Simulation summary

PBEsol on HSE06 bands with spin–orbit coupling run on YScInN3 (P3m1, #156), ε_biax = -2% in the (0001) plane finished: electron mobility at 300 K (mean over directions) = 219.1 cm²/(V s), electron mobility at 300 K (in the strained plane, on average) = 230.8 cm²/(V s), electron mobility at 300 K (normal to the strained plane) = 195.7 cm²/(V s), hole mobility at 300 K (mean over directions) = 186.1 cm²/(V s), hole mobility at 300 K (in the strained plane, on average) = 236.1 cm²/(V s), hole mobility at 300 K (normal to the strained plane) = 86.28 cm²/(V s)